DFT results

* Ba2Zn2SiSn [P-6m2]: r²SCAN cell volume 176.4 Å³, number of formula units Z 1, volume per atom 29.40 Å³
* α-quartz GeO2 [P3121]: AM05 unit cell volume 122.2 Å³, number of formula units Z 3
* C4H8N2O4 [C2/m]: PET-MAD-S 1.6+D3(BJ) (machine-learned potential) unit cell volume (Z = 2) 329.4 Å³
* Ir5CuZn2B2 [P4/mbm, No. 127]: r²SCAN volume of the unit cell 249.0 Å³, number of formula units Z 2
* KAsSiO [R3m, No. 160]: r²SCAN cell volume V (hexagonal axes) 385.3 Å³, number of atoms in the cell 12, volume per atom 32.11 Å³
* ZrTi3Bi2P2 [P3m1, No. 156]: r²SCAN volume of the conventional unit cell 156.9 Å³, number of formula units Z 1, volume per atom 19.61 Å³
* NpTaO5 [C2/c, No. 15]: r2SCAN+U unit-cell volume 390.3 Å³, number of atoms in the cell 28
* BaAgSn3 [I4mm]: r²SCAN unit cell volume 290.4 Å³, number of formula units Z 2